{"compound": "Ge₂Sb₂Se₅", "space_group": "Cm", "method": "r²SCAN", "mean distance from Sb to its 6 nearest neighbours [Å]": 2.890}